Computed values

cubic SrMoO3 (space group Pm-3m)
functional: r²SCAN
Ep,mid/Ep,max of the three principal plasma energies: 0.40
solar-weighted absorptance of a planar surface: 46 %
visible light transmission (VLT) at 10 nm film thickness: 73 %
plasmonic quality factor −ε1/ε2 at 633 nm: 1.22
optical reflectivity at a wavelength of 633 nm: 66 %
avg. imaginary dielectric constant from band-to-band transitions (800–2500 nm): 7.0